compound  space group  system  functional  remark  result
Ta<sub>5</sub>WMn<sub>4</sub>  No. 123  at p = 6 GPa  LDA  -  calculated band-gap energy 0.00 eV
K<sub>2</sub>CuP  No. 63  (100) surface  the study of adsorption in HSE06 (starting from r2SCAN's structures)  at this coverage  hybrid-DFT (HSE06) adsorption energy for *H 0.14 eV
chalcopyrite zinc germanium nitride  -  free carriers (electrons)  r2SCAN + spin-orbit coupling  -  peak thermoelectric power factor per relaxation time at 300 K 1.8 ×10¹⁰ W/(m K² s); peak thermoelectric power factor per relaxation time at 600 K 4.8 ×10¹⁰ W/(m K² s); peak thermoelectric power factor per relaxation time at 900 K 8.7 ×10¹⁰ W/(m K² s)
LaTc<sub>2</sub>Ge<sub>2</sub>  No. 12  -  r2SCAN  -  net magnetic moment μ 0.00 μB/atom
Cs<sub>3</sub>CaTc<sub>2</sub>O<sub>8</sub>  No. 164  -  r2SCAN  -  enthalpy of formation -2.00 eV atom⁻¹
BiSc2SbO8  P2/c  -  r2SCAN+rVV10  -  mass density 6.32 g/cm3; formation energy with respect to competing phases 21 meV/atom; crystal binding energy relative to isolated atoms 5.46 eV atom⁻¹
VMnRuPt  Pmmm  -  r2SCAN  -  D(E<sub>F</sub>) with spin-orbit interaction 1.05 per eV per atom; cohesion energy calculated with SO coupling 5.18 eV atom⁻¹
RuCuP  No. 216  at the lattice parameters of RuPdP  MS0  -  density of states within about 0.2 eV of the Fermi energy 0.515 states/eV per atom; average electron speed at the Fermi level 6.018 10⁵ m/s